DFT results

Within r²SCAN+SOC, electrons in the conduction band of Ga$_{2}$S$_{3}$ (gallium sulfide) (R$\bar{3}$m) (remark: The undoped crystal's own electrons and holes change the coefficient by 10 μV/K or more up to 10¹⁸ per cm³ at 600 K and up to 10¹⁹ at 900 K, and the second set's often at heavier doping and lower temperature too. Those values hang on the gap, and on giving electrons and holes the same relaxation time. r2SCAN usually makes a gap too narrow) is found to have a Seebeck coefficient at 600 K and a carrier concentration of 1e+18 cm⁻³ of -361 μV/K, a Seebeck coefficient at 600 K and a carrier concentration of 1e+19 cm⁻³ of -323 μV/K, a Seebeck coefficient at 600 K and a carrier concentration of 1e+20 cm⁻³ of -149 μV/K and a Seebeck coefficient at 600 K and a carrier concentration of 1e+21 cm⁻³ of -51 μV/K.
Within DFT-PBEsol, YBO$_{2}$Se (Cmc2$_{1}$) (-1.2% uniaxial deformation along [010]) is found to have a cell volume per atom of 18.9 Å^3/atom.
Within DFT-HSE06, Pa2H2SeS2 (R-3m) is found to have a max abs(m) in Pa atomic spheres of 0.75 Bohr magnetons.
Within r²SCAN+rVV10, Tl$_{2}$Sc$_{2}$ZrSe$_{6}$ (thallium scandium zirconium selenide) (C2/m) is found to have an E above hull of 1 meV atom⁻¹, a crystal binding energy relative to isolated atoms of 4.70 eV/atom, a mass density of 5.87 g/cm^3 and a spin-orbit-corrected formation energy per atom of -1.458 eV/atom.
BaMgPH (P3m1) was studied in DFT-HSE06, where its a-axis length equals 4.406 angstrom, its lattice constant c equals 5.016 angstrom, its mass density equals 3.813 g/cm^3, its mean nearest-neighbour distance equals 2.255 angstrom and its average nearest-neighbor distance around Ba (CN = 3) equals 2.579 angstrom.
Within DFT-HSE06, SrZnAs (C2/m) (on the lattice of SrZnP) is found to have a calculated electronic band gap of 0.86 eV.
Within r²SCAN and r²SCAN+rVV10, HoSI (Pmmn) is found to have an ε(0) of 9.1.
Ti$_{8}$FeAg$_{3}$ intermetallic (P4/mmm) was studied in DFT-r2SCAN, where its number of electrons outside the atoms per formula unit equals 0.63.
CeRuS3 (Pnma) was studied in DFT-r2SCAN, where its electron effective mass along [100] equals 24 m_e, its electron effective mass along [001] equals 26 m_e and its electron effective mass along b equals 30 m_e.
A (111) slab of CePdIn$_{4}$ intermetallic (Cmcm) was studied in DFT-r2SCAN, where its surface energy per unit area equals 0.94 J m-2.
Within r²SCAN+rVV10, NdSBr (P2$_{1}$/c) (at a temperature of 600 K) is found to have a heat-carrier mean free path (median) of 4.9 nm, a median v$_{g}$ (heat carriers) of 1.7 km/s and a median lifetime of the phonons responsible for heat conduction of 3.1 ps.
Within r²SCAN+rVV10, Fe$_{3}$GeTe$_{2}$ (P6$_{3}$/mmc) is found to have an absorptive part of the interband relative permittivity at 0.5 eV of 17, an absorptive part of the interband relative permittivity at 0.75 eV of 23, an absorptive part of the interband relative permittivity at 1 eV of 22, an absorptive part of the interband relative permittivity at 1.25 eV of 15, an absorptive part of the interband relative permittivity at 1.5 eV of 22 and an absorptive part of the interband relative permittivity at 2 eV of 17.
Electrons in the conduction band of Cu$_{2}$HgSiS$_{4}$ (I$\bar{4}$2m) was studied in HSE06+SOC, where its peak τ-scaled power factor σS²/τ at 300 K equals 4.7 ×10¹⁰ W/(m K² s), its peak τ-scaled power factor σS²/τ at 600 K equals 15 ×10¹⁰ W/(m K² s) and its peak τ-scaled power factor σS²/τ at 900 K equals 29 ×10¹⁰ W/(m K² s).
Within DFT-r2SCAN, HfPdSi (Pnma) is found to have a real part of the relative permittivity at 633 nm of 6.9 and an imaginary part of the relative permittivity at 633 nm of 27.
α-NaFeO2-type KBiS$_{2}$ was studied in r²SCAN+rVV10, where its average on-site force constant of K equals 39 N/m, its average on-site force constant of Bi equals 92 N/m and its average on-site force constant of S equals 73 N/m.
Within r²SCAN+rVV10, La$_{2}$AsS (R$\bar{3}$m) is found to have a dip position in the reflection spectrum of 390 nm and a R at the reflectance dip of 24 %.
ScMoO$_{4}$ (scandium molybdenum oxide) (P$\bar{1}$) (spin polarisation off) was studied in DFT-r2SCAN, where its mass density equals 4.95 g/cm^3 and its crystal binding energy relative to isolated atoms equals 6.31 eV/atom.
Ca2LaNi2 (C2/c) was studied in DFT-r2SCAN, where its cell volume per atom equals 25.8 Å^3/atom.
HfSnSe$_{4}$ (hafnium tin selenide) (C2/m) was studied in r²SCAN+rVV10, where its average Hf Bader charge equals 2.11 e, its average Sn Bader charge equals 1.38 e and its average Se Bader charge equals -0.87 e.
Within DFT-r2SCAN, HfTiNbAu intermetallic (P4mm) is found to have a reflectance (λ = 450 nm) of 49 %, a reflectance (λ = 550 nm) of 54 %, a reflectance (λ = 633 nm) of 59 % and a reflectance (λ = 650 nm) of 59 %.
Within DFT-r2SCAN, Tb$_{3}$OsO$_{7}$ (terbium osmium oxide) (Cmcm) (remark: has imaginary modes) is found to have a frequency of the most unstable phonon mode of -50 cm-1 and a maximum phonon frequency of 862 cm-1.
the Zr$_{7}$Sn$_{15}$TaMoO$_{48}$(1$\bar{1}$1) surface (P1) was studied in DFT-r2SCAN (remark: may be polar), where its surface energy per unit area equals 1.23 J m-2.
Y$_{5}$Bi$_{4}$Sb (yttrium bismuth antimonide) (I4/m) was studied in r²SCAN+rVV10, where its DOS at E$_{F}$ with SOC equals 0.15 per eV per atom.
Within DFT-r2SCAN, AgNbSe2 (P63/mmc, no. 194) is found to have a closest Ag–Se contact distance of 2.51 angstrom and a closest Nb–Se contact distance of 2.59 angstrom.